{"compound": "beta-WSi2", "system": "ε_biax = +2% in the (10-10) plane", "method": "r2SCAN+D3(BJ)", "ΔE vs. the undeformed cell [meV/atom]": 17.91, "half-trace of the in-plane stress tensor (compression negative) [GPa]": 10.53}
{"compound": "ordered Si0.3Ge0.7", "space_group": "I-4m2, no. 119", "system": "[100] axis strained by +2.4%, remaining dimensions unchanged", "method": "PET-OMAD-S (machine-learned potential)", "ΔE vs. the undeformed cell [meV/atom]": 5.062, "uniaxial stress (tension positive) [GPa]": 3.034}
{"compound": "Mg2ZnO3", "space_group": "Immm", "system": "-0.8% uniaxial strain along [001]", "method": "PET-OMat-S (machine-learned potential)", "ΔE vs. the undeformed cell [meV/atom]": 0.537, "uniaxial stress (tension positive) [GPa]": -2.149}
{"compound": "Cs2 H4 Pd1", "space_group": "P42/mnm, no. 136", "system": "uniaxial [001] strain of +3.6%", "method": "DFT (r2SCAN)", "ΔE vs. the undeformed cell [meV/atom]": 1.237, "uniaxial stress (tension positive) [GPa]": 0.456}
{"compound": "alpha-BeO", "system": "uniaxial [0001] strain of -1.5%", "method": "WC", "ΔE vs. the undeformed cell [meV/atom]": 2.298, "uniaxial stress (tension positive) [GPa]": -6.688}
{"compound": "S2 Se1 Te1 Zn4", "space_group": "Pm, no. 6", "system": "[100] axis strained by +1.6%, remaining dimensions unchanged", "method": "Stillinger-Weber (force field)", "ΔE vs. the undeformed cell [meV/atom]": 2.483, "uniaxial stress (tension positive) [GPa]": 2.162}
{"compound": "Ag1 Cu2 P1 S4", "space_group": "Pmn21, no. 31", "system": "ε_biax = +1.6% in the (001) plane", "method": "PBEsol+D3", "ΔE vs. the undeformed cell [meV/atom]": 4.326, "half-trace of the in-plane stress tensor (compression negative) [GPa]": 2.465}
{"compound": "As1 Ga5 In1 Sb5", "space_group": "P3m1, no. 156", "system": "uniaxial [0001] strain of -1.2%", "method": "r2SCAN-L", "ΔE vs. the undeformed cell [meV/atom]": 1.860, "uniaxial stress (tension positive) [GPa]": -1.088}
{"compound": "Bi1 O4 Sc1", "space_group": "Cmmm, no. 65", "system": "ε_biax = +1% in the (010) plane", "method": "DFT-PBEsol", "ΔE vs. the undeformed cell [meV/atom]": 3.193, "half-trace of the in-plane stress tensor (compression negative) [GPa]": 4.138, "median photon energy hν for optical transitions [eV]": 5.602}
{"compound": "Pb3CdSe4", "space_group": "P4/mmm", "system": "+2% biaxial strain in the (100) plane, other dimensions held", "method": "DFT (r2SCAN)", "ΔE vs. the undeformed cell [meV/atom]": 7.756, "half-trace of the in-plane stress tensor (compression negative) [GPa]": 2.217}
{"compound": "Ag2SnSbSe4", "space_group": "P2/m", "system": "-1.2% biaxial strain in the (001) plane", "method": "PET-MAD-S 1.6 (machine-learned potential)", "ΔE vs. the undeformed cell [meV/atom]": 1.567, "half-trace of the in-plane stress tensor (compression negative) [GPa]": -0.899}
{"compound": "InGa3P3As", "space_group": "R3m", "system": "-1.5% biaxial strain in the (0001) plane", "method": "DFT-PBEsol", "ΔE vs. the undeformed cell [meV/atom]": 5.162, "half-trace of the in-plane stress tensor (compression negative) [GPa]": -2.567}
{"compound": "C10H12N2O8S2", "space_group": "P-1", "system": "+2% biaxial strain in the (001) plane", "method": "PET-OMat-S+D3(BJ) (machine-learned potential)", "ΔE vs. the undeformed cell [meV/atom]": 0.192, "half-trace of the in-plane stress tensor (compression negative) [GPa]": 0.082}
{"compound": "Bi1 La2 Te1", "space_group": "Cmme, no. 67", "system": "ε_biax = -0.75% in the (001) plane", "method": "PET-OMat-S (machine-learned potential)", "ΔE vs. the undeformed cell [meV/atom]": 1.006, "half-trace of the in-plane stress tensor (compression negative) [GPa]": -0.622}
{"compound": "Sc3AlN4", "space_group": "I4/mmm", "system": "-1% biaxial strain in the (001) plane", "method": "vdW-DF-cx", "ΔE vs. the undeformed cell [meV/atom]": 3.271, "half-trace of the in-plane stress tensor (compression negative) [GPa]": -4.773}
{"compound": "C1 Ge7", "space_group": "Pmm2, no. 25", "system": "biaxially strained by +3% in the (010) plane, cell otherwise fixed", "method": "PET-OMat-S (machine-learned potential)", "ΔE vs. the undeformed cell [meV/atom]": 18.24, "half-trace of the in-plane stress tensor (compression negative) [GPa]": 4.387}
{"compound": "Al2 As3 Ga1", "space_group": "P3m1, no. 156", "system": "biaxially strained by +2% in the (10-10) plane, cell otherwise fixed", "method": "DFT-PBEsol", "ΔE vs. the undeformed cell [meV/atom]": 9.247, "half-trace of the in-plane stress tensor (compression negative) [GPa]": 3.176}
{"compound": "Sc2InGaN4", "space_group": "R3m", "system": "+2.4% uniaxial strain along [0001]", "method": "PET-OMAD-S (machine-learned potential)", "ΔE vs. the undeformed cell [meV/atom]": 6.543, "uniaxial stress (tension positive) [GPa]": 8.104}
{"compound": "La2 Ni3 Sb4 Zn1", "space_group": "P-4m2, no. 115", "system": "[110] axis strained by +1%, remaining dimensions unchanged", "method": "DFT-PBEsol", "ΔE vs. the undeformed cell [meV/atom]": 0.491, "uniaxial stress (tension positive) [GPa]": 1.341}
{"compound": "Ge1 Pb2 S1 Sn2 Te4", "space_group": "Imm2, no. 44", "system": "ε_biax = -1% in the (001) plane", "method": "SevenNet-l3i5 (machine-learned potential)", "ΔE vs. the undeformed cell [meV/atom]": 1.958, "half-trace of the in-plane stress tensor (compression negative) [GPa]": -1.008}
{"compound": "CaC2-type BaO2", "system": "ε_biax = -4.5% in the (110) plane", "method": "DFT (r2SCAN)", "ΔE vs. the undeformed cell [meV/atom]": 43.77, "half-trace of the in-plane stress tensor (compression negative) [GPa]": -10.21}
{"compound": "Al2 As4 Ga3 P1", "space_group": "R3m, no. 160", "system": "uniaxial [11-20] strain of -1.6%", "method": "PET-OMat-S+D3(BJ) (machine-learned potential)", "ΔE vs. the undeformed cell [meV/atom]": 2.031, "uniaxial stress (tension positive) [GPa]": -1.821}
{"compound": "Ba2 O8 Sn3", "space_group": "C2/m, no. 12", "system": "ε_biax = +1.5% in the (001) plane", "method": "SevenNet-l3i5 (machine-learned potential)", "ΔE vs. the undeformed cell [meV/atom]": 2.651, "half-trace of the in-plane stress tensor (compression negative) [GPa]": 1.651}
{"compound": "Ru2 Y3 Zn4", "space_group": "C2/m, no. 12", "system": "ε_biax = +3% in the (001) plane", "method": "PET-OMat-S (machine-learned potential)", "ΔE vs. the undeformed cell [meV/atom]": 12.83, "half-trace of the in-plane stress tensor (compression negative) [GPa]": 3.445}
{"compound": "SmNi2P2", "space_group": "Fmmm", "system": "+1% biaxial strain in the (001) plane", "method": "SevenNet-l3i5 (machine-learned potential)", "ΔE vs. the undeformed cell [meV/atom]": 1.747, "half-trace of the in-plane stress tensor (compression negative) [GPa]": 1.913}
{"compound": "Ag2 Hg1 S3 Si1 Te1", "space_group": "Cm, no. 8", "system": "ε_biax = +2% in the (010) plane", "method": "DFT (r2SCAN)", "ΔE vs. the undeformed cell [meV/atom]": 5.077, "half-trace of the in-plane stress tensor (compression negative) [GPa]": 1.699}
{"compound": "ordered Sr0.5Ca0.5Sb2", "space_group": "P-1, no. 2", "system": "ε_biax = +1% in the (001) plane", "method": "DFT (r2SCAN)", "ΔE vs. the undeformed cell [meV/atom]": 1.425, "half-trace of the in-plane stress tensor (compression negative) [GPa]": 0.735}
{"compound": "ordered GaTe0.125Se0.875", "space_group": "P3m1, no. 156", "system": "[11-20] axis strained by +1.5%, remaining dimensions unchanged", "method": "r2SCAN+D3(BJ)", "ΔE vs. the undeformed cell [meV/atom]": 1.716, "uniaxial stress (tension positive) [GPa]": 1.431}
{"compound": "BaSrZr2O6", "space_group": "Imm2", "system": "+2% uniaxial strain along [100], other dimensions held", "method": "DFT-PBEsol", "ΔE vs. the undeformed cell [meV/atom]": 4.361, "uniaxial stress (tension positive) [GPa]": 5.236}
{"compound": "Al8PAs3Sb4", "space_group": "C2", "system": "+1.5% uniaxial strain along [010], other dimensions held", "method": "MACE-MPA-0 (machine-learned potential)", "ΔE vs. the undeformed cell [meV/atom]": 1.596, "uniaxial stress (tension positive) [GPa]": 1.322}
{"compound": "B2 NiAl", "space_group": "Pm-3m, no. 221", "system": "uniaxial [110] strain of -2%", "method": "PET-MAD-S 1.6 (machine-learned potential)", "ΔE vs. the undeformed cell [meV/atom]": 2.766, "uniaxial stress (tension positive) [GPa]": -3.741}
{"compound": "SC16 GaAs", "space_group": "Pa-3", "system": "+3% uniaxial strain along [001]", "method": "SevenNet-l3i5 (machine-learned potential)", "ΔE vs. the undeformed cell [meV/atom]": 4.477, "uniaxial stress (tension positive) [GPa]": 2.193}